HAsO3 (C2/c, monoclinic) | r2SCAN+D4 | volume of the conventional unit cell: 374.0 Å³ | number of atoms in the cell: 40 | volume per atom: 9.350 Å³
AlS (Pnma, orthorhombic) | r²SCAN | volume of the conventional unit cell (Z = 8): 360.3 Å³
Pr7Ir2Sb2P4 (P-3m1, trigonal) | r²SCAN | volume of the conventional unit cell (15 atoms): 410.6 Å³
Ta2WMo (F-43m, cubic) | DFT-LDA | volume of the conventional unit cell: 255.8 Å³ | number of formula units Z: 4